| compound | symmetry | case | theory | remark | result |
|---|---|---|---|---|---|
| VNi₂Pt₂ | C2/m | - | r²SCAN | - | plasma frequency 3.65 eV; vF,rms 2.53 ×10⁵ m/s; ρ0 × λ 10.8 ×10⁻¹⁶ Ω m²; lowest Drude plasma frequency 3.25 eV; max. plasma freq. 3.86 eV; ρλ product along the best axis 9.76 ×10⁻¹⁶ Ω m² |
| Tl₂MnNp₂S₆ | C2/m | - | HSE | - | calculated minimum direct band gap 2.03 eV |
| Ag2BeSiS4 | I-4 | electrons | r²SCAN+SOC | - | maximum PF/τ at room temperature 4.1 ×10¹⁰ W/(m K² s); maximum PF/τ at 600 K 19 ×10¹⁰ W/(m K² s); maximum PF/τ at 900 K 43 ×10¹⁰ W/(m K² s) |
| Na₂CaO₂ | P-3m1 | - | r²SCAN | - | E_form -2.08 eV atom⁻¹ |
| RaMgBiH | P3m1 | - | r²SCAN+rVV10 | - | E_form -0.76 eV atom⁻¹ |
| MoPt | P-6m2 | - | optB88-vdW | - | frequency of the lowest Γ-point optical mode (negative values denote imaginary frequencies) 142.2 1/cm |
| ordered NiGe₀.₂₅Si₀.₇₅ | P2₁/m | - | GGA-PBEsol | - | superconducting critical temperature Tc at μ* = 0.10 0.00 K; superconducting critical temperature Tc at μ* = 0.16 0.00 K |
| Pt2SeS | P42/mcm | - | r²SCAN+rVV10 | with spin-orbit coupling | formation energy ΔEcp relative to the most competing phases 42 meV per atom |